First-principles data

Tl$_{2}$TcI$_{2}$Cl$_{4}$ (C2/m)
functional: r²SCAN+rVV10
size of the spin moment per technetium atom with spin-orbit interaction included: 2.02 Bohr magnetons

lutetium selenide (Lu$_{2}$Se) (P6$_{3}$/mmc), (20$\bar{2}$1) surface plane
functional: r²SCAN+rVV10
E$_{vac}$ − E$_{F}$: 3.87 eV

lead niobium oxide (PbNbO$_{3}$) (Pm$\bar{3}$m), in the unit cell of PbTiO$_{3}$
functional: r²SCAN+rVV10
electronic density of states near the Fermi level (within about 0.2 eV): 0.358 states/eV per atom

Ca$_{2}$MnSbO$_{6}$ (P$\bar{1}$)
functional: r²SCAN+U
rms displacement of Sb along the a axis at 298 K: 0.055 Å
b-axis RMS displacement of Sb at 298 K: 0.053 Å
rms vibrational amplitude of antimony in the c direction at 298 K: 0.052 Å
rms displacement of O along the a axis at 298 K: 0.081 Å
b-axis RMS displacement of O at 298 K: 0.083 Å
rms vibrational amplitude of oxygen in the c direction at 298 K: 0.080 Å

La$_{6}$Ge$_{2}$AsSe$_{3}$ (C2/m)
functional: r²SCAN+rVV10
mean imaginary part of the interband dielectric function from 800 to 2500 nm: 6.0

K2PtPu3O12 (P1)
functional: DFT-r2SCAN
hole mass m$_{h}$ at 10 degrees from [101]: 1.1 m_e
hole mass m$_{h}$ at 10 degrees from [10$\bar{1}$]: 2.8 m_e
m$_{h}$* (⊥ ac plane): 23 m_e

intermetallic SrCu$_{6}$Zn$_{6}$ (Immm)
functional: DFT-r2SCAN
real part of the relative permittivity at 633 nm: -18
ε$_{2}$ at 633 nm: 10

Sr2MgRh3Zn4 (P-4m2)
functional: DFT-r2SCAN
unscreened Drude plasma frequency ħω_p: 3.21 eV
lowest unscreened intraband plasma energy over electric-field directions: 2.88 eV
lowest bulk plasmon energy: 12.59 eV
−ε$_{1}$/ε$_{2}$ at 633 nm: 0.34
solar absorptance α$_{s}$ (opaque): 37 %
T$_{lum}$ (film thickness 10 nm): 29 %

Nb2V2W3 (Cm)
functional: DFT-PBEsol
electronic density of states near the Fermi level (within about 0.4 eV): 0.908 states/eV per atom
ΔH$_{mix}$ relative to V$_{4}$W$_{3}$ (R$\bar{3}$m) and Nb$_{4}$W$_{3}$ (R$\bar{3}$m): 36.67 meV/atom

FeCd$_{2}$SeTe$_{2}$ (C2/m)
functional: DFT-HSE06
maximum local spin moment: 3.333 Bohr magnetons

HgYAuGa (F-43m)
functional: M11-L
electronic density of states near the Fermi level (within about 0.2 eV): 0.389 states/eV per atom

tetragonal Li$_{2}$CN$_{2}$(101)/orthorhombic Si$_{2}$N$_{2}$O(110)
functional: r²SCAN+rVV10 with HSE06 band edges
valence-band edge of Li$_{2}$CN$_{2}$ above that of Si$_{2}$N$_{2}$O: 1.39 eV
conduction-band edge of Li$_{2}$CN$_{2}$ above that of Si$_{2}$N$_{2}$O: -0.34 eV

intermetallic MnFeZn$_{4}$ (P4/mmm)
functional: DFT (LDA)
mean atomic volume: 12.2 Å³ per atom

CsScP2Se4S3 (C2)
functional: r²SCAN+rVV10
convex hull distance ΔE$_{hull}$: 5 meV/atom
crystal binding energy relative to isolated atoms: 3.81 eV per atom
mass density: 3.57 g/cm3

Fr$_{5}$HI$_{4}$ (I4)
functional: r²SCAN+rVV10
convex hull distance ΔE$_{hull}$: 72 meV/atom
mass density: 4.93 g/cm3
ΔH$_{f}$ (incl. SOC): -1.361 eV per atom

NdNiB$_{5}$O$_{10}$(10$\bar{2}$) (P2$_{1}$/c), O-terminated, with Nd beneath, from the bulk band edges
functional: DFT-HSE06
remark: 4f levels left out
surface electron affinity (EA): 1.59 eV